First-principles data

We ran Stillinger-Weber (force field) on Cd7S5Se2 (R3m) and found that its unit-cell volume (hexagonal axes) is 1076 Å³, its number of formula units Z is 3 and its volume per atom is 25.63 Å³.
We ran MACE-MPA-0 (machine-learned potential) on sphalerite-type cadmium selenide and found that its unit-cell volume (Z = 4) is 242.4 Å³.
We ran HISS on Sc2SnSe2S2 (Cm) and found that its unit-cell volume (14 atoms) is 350.4 Å³ and its volume per atom is 25.03 Å³.
We ran PBE on HfTa2V6 (P-3m1) and found that its unit-cell volume is 278.8 Å³ and its number of atoms in the cell is 18.